{"formula": "Ti4AlC2As", "sg": "P-6m2", "xc": "DFT (r2SCAN)", "shear modulus [GPa]": 91.3, "tensile modulus [GPa]": 229, "negative ratio of transverse to axial strain": 0.26, "density [g/cm3]": 4.85, "bulk modulus under hydrostatic loading [GPa]": 157, "A^U": 0.46}
{"formula": "CrV3Se6", "sg": "P-1, triclinic", "xc": "DFT (r2SCAN)", "shear modulus [GPa]": 36.4, "tensile modulus [GPa]": 91.3, "negative ratio of transverse to axial strain": 0.25, "density [g/cm3]": 5.51, "bulk modulus under hydrostatic loading [GPa]": 60.7, "A^U": 0.23}